Formula, Symmetry, Method, Result
NbCu3Se2S2, "Cmm2, #35", r2SCAN meta-GGA, mean Bader charge (Cu) 0.42 e; mean Bader charge (Nb) 1.63 e; mean Bader charge (Se) -0.65 e; mean Bader charge (S) -0.80 e
ordered Zr0.75Ti0.25Ru, "Pmmm, #47", r2SCAN meta-GGA, mean Bader charge (Zr) 1.55 e; mean Bader charge (Ti) 1.44 e; mean Bader charge (Ru) -1.52 e
Ti2Hf, "Cmcm, #63", r2SCAN meta-GGA, mean Bader charge (Hf) -0.44 e; mean Bader charge (Ti) 0.22 e
LiTlP2O7, P21, r2SCAN meta-GGA, mean Bader charge (Li) 0.92 e; mean Bader charge (Tl) 1.84 e; mean Bader charge (P) 3.88 e; mean Bader charge (O) -1.50 e
AlB2-type yttrium disilicide, -, r2SCAN meta-GGA, mean Bader charge (Y) 1.63 e; mean Bader charge (Si) -0.81 e
SnAu6Ag5, "Immm, #71", r2SCAN meta-GGA, mean Bader charge (Ag) 0.20 e; mean Bader charge (Au) -0.29 e; mean Bader charge (Sn) 0.75 e
BiRh4Ba2Sb3, "P-4m2, #115", r2SCAN meta-GGA, mean Bader charge (Ba) 1.27 e; mean Bader charge (Rh) -0.68 e; mean Bader charge (Bi) 0.15 e; mean Bader charge (Sb) 0.01 e
Ni3Ca2Si5, "Ibam, #72", r2SCAN meta-GGA, mean Bader charge (Ca) 1.35 e; mean Bader charge (Ni) -0.73 e; mean Bader charge (Si) -0.10 e